Lu2MoO5 (space group Pnma)
functional: r2SCAN
volume of the unit cell: 414.7 Å³
number of formula units Z: 4

ordered ZrCuSiAs0.5P0.5 (space group P4mm)
functional: PBEsol
volume of the unit cell: 122.1 Å³
number of atoms in the cell: 8

Mg4O8SnTi (space group F-43m)
functional: r2SCAN
volume of the unit cell (Z = 4): 608.5 Å³

MgCoSi (space group Cmcm)
functional: r2SCAN
volume of the unit cell (24 atoms): 317.0 Å³

tetragonal dimanganese boride (space group I4/mcm)
functional: PBE
volume of the unit cell: 106.4 Å³
number of formula units Z: 4
volume per atom: 8.870 Å³

ordered ReS1.5Te0.5 (space group Pm)
functional: rev-vdW-DF2
volume of the unit cell: 120.7 Å³
number of atoms in the cell: 6

Pt3Si2Zr (space group P6/mmm)
functional: BEEF-vdW
volume of the unit cell: 99.49 Å³
number of atoms in the cell: 6

Cl3CoNa (space group C2/c)
functional: r2SCAN+U+rVV10
volume of the unit cell: 1002 Å³
number of atoms in the cell: 40

Nb5Pt (space group P-1)
functional: HSE06
volume of the unit cell (Z = 1): 103.9 Å³

GaIn3Se4 (space group I-42m)
functional: r2SCAN
volume of the unit cell: 435.9 Å³
number of formula units Z: 2

silicon diselenide (space group I4/mcm)
functional: rev-vdW-DF2
volume of the unit cell (Z = 4): 362.8 Å³

ClCr3I6Te (space group P3m1)
functional: r2SCAN+U+rVV10
volume of the unit cell (11 atoms): 342.0 Å³

Ag3Cu3Sn2 (space group Pm)
functional: PET-OMat-S (machine-learned potential)
volume of the unit cell: 146.8 Å³
number of formula units Z: 1

BaCaZn2 (space group R3m)
functional: r2SCAN+SOC
volume of the unit cell (hexagonal axes): 403.3 Å³
number of formula units Z: 3

GaIn5Sb6 (space group P-4m2)
functional: r2SCAN
volume of the unit cell: 410.5 Å³
number of formula units Z: 1

CeHP (space group P6_3/mmc)
functional: r2SCAN
volume of the unit cell: 97.26 Å³
number of atoms in the cell: 6

AlBNP (space group P-6m2)
functional: LDA
volume of the unit cell (4 atoms): 56.10 Å³
volume per atom: 14.03 Å³

AsF3V2 (space group I4/mmm)
functional: r2SCAN+U
volume of the unit cell (12 atoms): 187.1 Å³

Bi4CdGa4S (space group R3m)
functional: r2SCAN+rVV10
volume of the unit cell (hexagonal axes): 906.6 Å³
number of formula units Z: 3

Au6MnPd2 (space group C2/m)
functional: r2SCAN
volume of the unit cell: 299.7 Å³
number of formula units Z: 2
volume per atom: 16.65 Å³

In4NSb3 (space group P3m1)
functional: LDA
volume of the unit cell (Z = 1): 229.0 Å³

ordered InP0.25As0.25Sb0.5 (space group I-4)
functional: BEEF-vdW
volume of the unit cell: 522.1 Å³
number of atoms in the cell: 16

holmium monosulfide (space group Fm-3m)
functional: PBE
volume of the unit cell: 173.5 Å³
number of atoms in the cell: 8

AlAu (space group R-3m)
functional: PET-OMAD-S (machine-learned potential)
volume of the unit cell (hexagonal axes): 98.47 Å³
number of atoms in the cell: 6
volume per atom: 16.41 Å³